DFT results

Formula, Space group, Theory, Result
Sc2SeTe, "R3m, no. 160", PET-OMat-S (machine-learned potential), volume of the conventional unit cell (hexagonal axes) 280.3 Å³; number of formula units Z 3
wurtzite AlAs, P63mc, GFN1-xTB (tight binding), cell volume 86.73 Å³; number of formula units Z 2